crystal	symmetry	functional	remark	result
RbMn2Bi2	I4/mmm	r2SCAN meta-GGA	-	net moment 0.00 μB/formula unit
LiGa2	Pmma	r2SCAN meta-GGA	-	net magnetic moment 0.00 μB/formula unit
BaPb(CN2)2	R-3m	r2SCAN meta-GGA	-	net magnetic moment 0.00 μB/formula unit
Ta3Zr2Ge4	P2_1/c, no. 14	r2SCAN meta-GGA	-	net magnetic moment 0.00 μB per formula unit
ReHf	Pm-3m, no. 221	r2SCAN meta-GGA	-	total magnetic moment 0.00 μB per formula unit
Mn3Pd	P63/mmc	r2SCAN meta-GGA	-	net magnetic moment 3.47 μB per formula unit
C4H12CuN2O6	C2/c, no. 15	TM	other calculations of this phase find no net moment	net moment per formula unit 1.0 μB
AlYCO	P6_3mc, no. 186	r2SCAN meta-GGA	-	magnetic moment per formula unit 0.00 μB
RuBaO3	Pn-3, no. 201	r2SCAN meta-GGA	-	total magnetization per formula unit 0.00 μB
columbite Nb2FeO6	-	r2SCAN+U	-	total magnetic moment 0.00 μB per formula unit
Ga2NiCo2IrFe2	P-4m2, no. 115	DFT (PBEsol)	-	total spin moment per formula unit 8.52 μB
Pt2V2S7Te	P3m1	PBE+D3(BJ)	another spin order may be lower	net moment 1.29 μB/formula unit
WMnB	Pnma	r2SCAN meta-GGA	-	total spin moment 1.91 μB per formula unit
Fe2SrP2O8	R-3, no. 148	PBE+U	another spin order may be lower	magnetic moment per formula unit 8.00 μB
orthorhombic LaFeO3	Pnma	PBE+D3	in its own antiferromagnetic order	net moment per formula unit 0.00 μB
W6GdLa3O24	C2, no. 5	r2SCAN meta-GGA	the magnetic order is undecided	magnetic moment 7.00 μB/formula unit
Th3Si5	P-62m, no. 189	r2SCAN+rVV10	the magnetic order is undecided	total magnetization per formula unit 0.27 μB
CsMn2F5	Imma	r2SCAN meta-GGA	-	magnetic moment 0.00 μB per formula unit
CoKO4	I4_1/a, no. 88	AM05	another spin order may be lower	total spin moment 1.99 μB/formula unit
CuSnO2	Imma, no. 74	rev-vdW-DF2	-	net magnetic moment 0.34 μB/formula unit
CsBSe3	P2_1/c, no. 14	r2SCAN meta-GGA	-	total spin moment per formula unit 0.00 μB
ZnBeRb2As2	Pccm, no. 49	HSE06+D3	-	magnetic moment 0.00 μB per formula unit
Fr4MnO4F	P21/m	r2SCAN+U	-	magnetic moment 0.00 μB per formula unit
Al2Gd2SrO7	I4/mmm, no. 139	r2SCANh	-	total magnetic moment 0.00 μB per formula unit